* D019 Mg₃Al: GGA-PBEsol unit cell volume (Z = 2) 164.6 Å³
* Ti₂Ru (space group P4/mmm, tetragonal): PET-MAD-S 1.6 (machine-learned potential) volume of the unit cell (6 atoms) 92.68 Å³, volume per atom 15.45 Å³
* V2C (space group P-31m): PET-OMAD-S (machine-learned potential) conventional cell volume 95.58 Å³, number of formula units Z 3
* In₂AsSb (space group C222, orthorhombic): GGA-PBE cell volume 207.1 Å³, number of formula units Z 2
* Ba₂AgPd₃Al₄ (space group P4̄m2, tetragonal): GGA-PBEsol volume of the conventional unit cell 212.2 Å³, number of atoms in the cell 10
* La₄MnFe₃Si₄ (space group P4̄m2, tetragonal): GGA-PBEsol volume of the conventional unit cell 231.3 Å³, number of atoms in the cell 12
* rock-salt ZnO (space group Fm-3m): WC unit cell volume (8 atoms) 76.54 Å³, volume per atom 9.567 Å³
* TiCoCu (space group Imma, orthorhombic): GGA-PBEsol volume of the unit cell 147.9 Å³, number of atoms in the cell 12, volume per atom 12.32 Å³